DFT results

FePdAs in No. 11 by r²SCAN -> total spin moment 0.00 μB per formula unit
KMnBi in No. 129 by r2SCAN+rVV10 -> total spin moment 0.00 μB per formula unit
Ti$_7$Sn$_4$ in No. 166 by r²SCAN -> total spin moment 0.00 μB per formula unit
VWO$_4$ in No. 31 by PBE (remark: another spin order may be lower) -> total spin moment 1.81 μB per formula unit
TiW$_3$C$_2$N$_2$ in No. 156 by HSE06 (remark: another spin order may be lower) -> total spin moment 0.84 μB per formula unit
In2Se in P-3m1 by r2SCAN+rVV10 -> total spin moment 0.00 μB per formula unit
Fe$_3$CoMnNi in No. 99 by LDA (remark: another spin order may be lower) -> total spin moment 3.30 μB per formula unit
MnFePdNi$_5$ in No. 123 by AM05 (remark: another spin order may be lower) -> total spin moment 9.58 μB per formula unit
Sr$_3$Zn$_3$Sb$_4$ in No. 220 by r²SCAN -> total spin moment 0.00 μB per formula unit
RuIrCo in P3m1 by LDA (remark: doubtful; another spin order may be lower) -> total spin moment 1.30 μB per formula unit
La$_2$ZrS$_5$ in No. 62 by r²SCAN -> total spin moment 0.00 μB per formula unit
CaTi$_2$O$_5$ in No. 59 by r²SCAN -> total spin moment 0.00 μB per formula unit
Ca$_7$Nb$_8$O$_{24}$ in No. 6 by r²SCAN -> total spin moment 0.00 μB per formula unit
LiMg$_2$Si in No. 225 by r²SCAN -> total spin moment 0.00 μB per formula unit
Gd8O8Br3 in C2/m by r2SCAN+rVV10 -> total spin moment 0.00 μB per formula unit
MnCoNiAu$_6$ in No. 8 by r²SCAN (remark: another spin order may be lower) -> total spin moment 6.75 μB per formula unit
cubic RbK2As in #225 by r²SCAN -> total spin moment 0.00 μB per formula unit
InPaO4 in P2/c by r2SCAN+rVV10 -> total spin moment 0.00 μB per formula unit
HfTa2TeO10 in I-4m2 by HSE06 -> total spin moment 0.00 μB per formula unit
Rb$_2$(NO$_2$)(OH)·H$_2$O in No. 6 by r2SCAN+rVV10 -> total spin moment 0.00 μB per formula unit
MnCuSe$_2$ in No. 115 by HSE06 -> total spin moment 4.0 μB per formula unit
BaFe$_2$Si$_2$N in No. 139 by r²SCAN (remark: another spin order may be lower) -> total spin moment 3.55 μB per formula unit
Ba$_3$SrO$_4$ in No. 221 by HSE06 -> total spin moment 0.00 μB per formula unit
Ti$_2$Ir$_3$Ga in No. 12 by PBEsol -> total spin moment 0.00 μB per formula unit